With MS2, we obtain for LaLuO3 (No. 167) a harmonic mean of the directional hole effective masses of 0.968 mₑ.
Calculations on ordered InSe0.25S0.75 (No. 156) with r2SCAN yield a harmonic mean of the directional hole effective masses of 0.290 mₑ.
With PBE, we obtain for antifluorite Li2Te (No. 225) a harmonic mean of the directional hole effective masses of 0.469 mₑ.
Calculations on CaBe2P2 (No. 164) with revPBE yield a harmonic mean of the directional hole effective masses of 0.272 mₑ.
Calculations on CdPbF4 (No. 123) with PBE yield a harmonic mean of the directional hole effective masses of 2.382 mₑ.
With r2SCAN+D4, we obtain for B2PSb (No. 160) (+3% uniaxial strain parallel to [0001]) a harmonic mean of the directional hole effective masses of 0.248 mₑ, an E_strained − E_unstrained of 12.53 meV per atom and a uniaxial tensile stress (negative in compression) of 8.993 GPa.
With rSCAN, we obtain for BAlN2 (No. 187) a harmonic mean of the directional hole effective masses of 1.057 mₑ.
With GLLB-SC, we obtain for CdHgZnTe3 (No. 44) a harmonic mean of the directional hole effective masses of 0.109 mₑ.